DFT results

- C10H4Cl5NO2S (P-1): r²SCAN+rVV10 shifted to the HSE06 gap threshold energy for direct absorption of 1 per micrometer 3.24 eV, theoretical absorption onset relative to the band gap 0.08 eV, threshold energy for direct absorption of 10 per micrometer 3.44 eV, direct-transition absorption coefficient α(589 nm) 0.00 per μm, theoretical maximum power conversion efficiency of a 0.5 μm thick solar cell from direct absorption 2.4 %
- CaAg2ZrF8 (I-4): r²SCAN shifted to the HSE06 gap threshold energy for direct absorption of 1 per micrometer 5.22 eV, theoretical absorption onset relative to the band gap 0.85 eV, threshold energy for direct absorption of 10 per micrometer 6.75 eV, direct-transition absorption coefficient α(589 nm) 0.00 per μm, theoretical maximum power conversion efficiency of a 0.5 μm thick solar cell from direct absorption 0.0 %
- Kurrol's salt (NaPO3) (P21/c): r²SCAN shifted to the HSE06 gap threshold energy for direct absorption of 1 per micrometer 7.94 eV, theoretical absorption onset relative to the band gap 0.87 eV, threshold energy for direct absorption of 10 per micrometer 8.94 eV, direct-transition absorption coefficient α(589 nm) 0.00 per μm, theoretical maximum power conversion efficiency of a 0.5 μm thick solar cell from direct absorption 0.0 %
- tantalum(V) fluoride (C2/m): r²SCAN+rVV10 shifted to the HSE06 gap threshold energy for direct absorption of 1 per micrometer 8.22 eV, theoretical absorption onset relative to the band gap 0.39 eV, threshold energy for direct absorption of 10 per micrometer 8.54 eV, direct-transition absorption coefficient α(589 nm) 0.00 per μm, theoretical maximum power conversion efficiency of a 0.5 μm thick solar cell from direct absorption 0.0 %